Computed values

## B4 magnesium selenide
PBEsol results
unit cell volume (4 atoms): 104.6 Å³

## Pt6CoMn (space group P4/mmm)
PBEsol results
cell volume V (Z = 1): 114.5 Å³